Simulation summary

According to r2SCAN+rVV10, a Pd$_{2}$Si(10$\bar{1}$0) (P$\bar{6}$2m)/TiSe(10$\bar{1}$0) (P6$_{3}$/mmc) stack has a work of separation per unit area of 2.08 J/m^2, a shortest distance across the interface of 2.55 Å and a ΔΦ (film relative to the substrate) of 0.757 eV.

According to r2SCAN+rVV10, an Os(0001) (P6$_{3}$/mmc)/ZrRu(111) (Pm$\bar{3}$m) stack has a work of separation per unit area of 4.71 J/m^2, a shortest distance across the interface of 2.57 Å and a ΔΦ (film relative to the substrate) of 1.44 eV.

At the r2SCAN+rVV10 level, Pmmn Cu3Sn(001) on I4/mcm CoSn2(110) shows a work of separation per unit area of 2.09 J/m^2, a shortest distance across the interface of 2.66 Å and a ΔΦ (film relative to the substrate) of 0.13 eV.

At the r2SCAN+rVV10 level, a CaZrO$_{3}$(010) (Pnma)/BaTiO$_{3}$(100) (Amm2) stack shows a work of separation per unit area of 2.94 J/m^2, a shortest distance across the interface of 1.91 Å and an interface dipole potential of -2.09 eV.

At the r2SCAN+rVV10 level, Rh(111) on KMgF3(110) (cubic perovskite structure) (remark: this method failed a lab check: a work of adhesion's change between two substrates) shows an interface separation energy of 0.59 J/m^2, an effective work of adhesion min(W$_{sep}$, 2γ_metal) of 0.59 J/m^2 and a θ$_{c}$ of 141 degrees.

At the r2SCAN+rVV10 level, P42/mnm IrO2(101) on I4/mmm Sr2ZnN2(110) (remark: this method failed a lab check: work of separation) shows a work of separation per unit area of 2.05 J/m^2.

At the r2SCAN+rVV10 level, an Au(111)/rutile-structured GeO$_{2}$(110) stack (remark: this method failed a lab check: a work of adhesion's change between two substrates) shows an interface separation energy of 0.74 J/m^2, an effective work of adhesion min(W$_{sep}$, 2γ_metal) of 0.74 J/m^2 and a θ$_{c}$ of 113 degrees.

According to r2SCAN+rVV10, Cmcm CrB(010) on P63mc InN(10-10) (remark: this method failed a lab check: work of separation) has a work of separation per unit area of 2.90 J/m^2.

At the r2SCAN+rVV10 level, a KCl(100) (Fm$\bar{3}$m)/AgGaTe$_{2}$(110) (I$\bar{4}$2d) stack, coincidence cell 2 shows a work of separation per unit area of 0.183 J/m^2, a shortest distance across the interface of 2.34 Å and an interface dipole potential of -0.962 eV.

At the r2SCAN+rVV10 level, a LaZn$_{5}$(10$\bar{1}$0) (P6/mmm)/CsPbBr$_{3}$(100) (Pm$\bar{3}$m) stack (remark: this method failed a lab check: work of separation) shows a work of separation per unit area of 1.25 J/m^2.

At the r2SCAN+rVV10 level, a BaNbO$_{3}$(110) (Pm$\bar{3}$m)/Cu(110) (Fm$\bar{3}$m) stack, coincidence cell 4 shows a work of separation per unit area of 1.31 J/m^2, a shortest distance across the interface of 1.95 Å and a ΔΦ (film relative to the substrate) of -1.58 eV.

According to r2SCAN+rVV10, a Ti(10$\bar{1}$1) (P6$_{3}$/mmc)/ThSiO$_{4}$(110) (I4$_{1}$/amd) stack (remark: this method failed a lab check: work of separation) has a work of separation per unit area of 1.90 J/m^2.